{"formula": "BaCaNCl", "sg": "R3m", "xc": "r2SCAN+rVV10", "cell volume (hexagonal axes, 12 atoms) [Å³]": 270.6}
{"formula": "orthorhombic TiWO4", "sg": "Pnc2, #30", "xc": "r²SCAN", "unit-cell volume [Å³]": 129.9, "number of atoms in the cell": 12}
{"formula": "m-MgB12C2", "xc": "r²SCAN", "unit cell volume (60 atoms) [Å³]": 442.8}
{"formula": "tetragonal BeCdSn2P4", "sg": "I-4, #82", "xc": "GGA-PBE", "volume of the unit cell (16 atoms) [Å³]": 367.5}
{"formula": "orthorhombic Fe5CoNi6", "sg": "Immm, #71", "xc": "r²SCAN", "unit cell volume (24 atoms) [Å³]": 265.6}
{"formula": "Ta2MoWC2", "sg": "P3m1", "xc": "GGA-PBEsol", "unit cell volume (6 atoms) [Å³]": 77.63}
{"formula": "PtIr2Ge4", "sg": "R-3m", "xc": "HSE", "volume of the unit cell (hexagonal axes) [Å³]": 352.0, "number of formula units Z": 3, "volume per atom [Å³]": 16.76}
{"formula": "orthorhombic TaW4Ru", "sg": "Cmm2, #35", "xc": "MACE-MPA-0 (machine-learned potential)", "unit cell volume [Å³]": 192.6, "number of atoms in the cell": 12, "volume per atom [Å³]": 16.05}
{"formula": "monoclinic AlNb4", "sg": "C2/m, #12", "xc": "r²SCAN", "conventional cell volume (Z = 2) [Å³]": 176.3}
{"formula": "K2LiSb", "sg": "R3m", "xc": "HSEsol", "cell volume (hexagonal axes, Z = 3) [Å³]": 394.0}
{"formula": "rhombohedral In4GaAs2Sb3", "sg": "R3m, #160", "xc": "GGA-PBEsol", "unit cell volume (hexagonal axes) [Å³]": 925.7, "number of formula units Z": 3, "volume per atom [Å³]": 30.86}
{"formula": "tetragonal BaSc2IrGe", "sg": "P4/nmm, #129", "xc": "r²SCAN", "unit cell volume (10 atoms) [Å³]": 274.3}
{"formula": "tetragonal Ba4NiP2", "sg": "I-42d, #122", "xc": "r²SCAN", "volume of the conventional unit cell [Å³]": 920.9, "number of atoms in the cell": 28}
{"formula": "monoclinic Cd4In2AsPN8", "sg": "Pm, #6", "xc": "HSE", "volume of the unit cell [Å³]": 221.7, "number of formula units Z": 1}
{"formula": "tetragonal Sc3Cu2Hg", "sg": "P4/mmm, #123", "xc": "PET-OMAD-S (machine-learned potential)", "volume of the conventional unit cell (Z = 1) [Å³]": 107.8, "volume per atom [Å³]": 17.96}
{"formula": "monoclinic ordered Zr0.25Hf0.75Si2", "sg": "Cm, #8", "xc": "SevenNet-l3i5 (machine-learned potential)", "unit cell volume [Å³]": 396.5, "number of atoms in the cell": 24}
{"formula": "tetragonal Na4CdTl3", "sg": "P-4m2, #115", "xc": "GGA-PBEsol", "unit-cell volume [Å³]": 203.3, "number of formula units Z": 1}
{"formula": "rhombohedral Ni3TeP3Cl3", "sg": "R3, #146", "xc": "LDA", "conventional cell volume (hexagonal axes) [Å³]": 581.7, "number of atoms in the cell": 30, "volume per atom [Å³]": 19.39}
{"formula": "In4Si", "sg": "P-3", "xc": "r²SCAN", "volume of the unit cell (Z = 12) [Å³]": 1501}
{"formula": "cubic Si3C5", "sg": "P-43m, #215", "xc": "LDA", "volume of the unit cell [Å³]": 72.49, "number of formula units Z": 1}
{"formula": "Ba3TiO4(O2)", "sg": "R3c", "xc": "r²SCAN", "unit cell volume (hexagonal axes, Z = 6) [Å³]": 1040}
{"formula": "cubic MnCoSn2", "sg": "Fm-3m, #225", "xc": "PET-OMat-S (machine-learned potential)", "remark": "not the ground state", "unit cell volume [Å³]": 248.4, "number of formula units Z": 4}
{"formula": "orthorhombic ZrCoGe", "sg": "Pnma, #62", "xc": "GGA-PBE", "unit cell volume [Å³]": 187.2, "number of formula units Z": 4}
{"formula": "rhombohedral SiP", "sg": "R-3m, #166", "xc": "r2SCAN+D3(BJ)", "cell volume (hexagonal axes) [Å³]": 242.1, "number of atoms in the cell": 12}
{"formula": "Na2PtO2F2", "sg": "Pbam", "xc": "r²SCAN", "cell volume [Å³]": 167.0, "number of atoms in the cell": 14, "volume per atom [Å³]": 11.93}
{"formula": "monoclinic ordered Cs0.2Rb0.8", "sg": "C2/m, #12", "xc": "PET-OMAD-S (machine-learned potential)", "cell volume V (10 atoms) [Å³]": 891.3, "volume per atom [Å³]": 89.13}
{"formula": "Tl6SeI4", "sg": "P4/mnc", "xc": "AM05", "unit-cell volume [Å³]": 855.6, "number of atoms in the cell": 22}
{"formula": "Ni4SiP", "sg": "Pmc21", "xc": "r²SCAN", "unit cell volume (12 atoms) [Å³]": 132.0}
{"formula": "La2Ag2Ti3O10", "sg": "I4/mmm", "xc": "LDA", "conventional cell volume (Z = 2) [Å³]": 401.1}
{"formula": "Fe2ZnB2", "sg": "Cmmm", "xc": "GGA-PBE", "unit-cell volume [Å³]": 92.82, "number of formula units Z": 2}
{"formula": "trigonal MgSnSeO6", "sg": "P312, #149", "xc": "SevenNet-0+D3(BJ) (machine-learned potential)", "cell volume [Å³]": 100.9, "number of atoms in the cell": 9}
{"formula": "rhombohedral PdAuIn", "sg": "R-3m, #166", "xc": "SevenNet-0 (machine-learned potential)", "volume of the unit cell (hexagonal axes) [Å³]": 366.5, "number of formula units Z": 6, "volume per atom [Å³]": 20.36}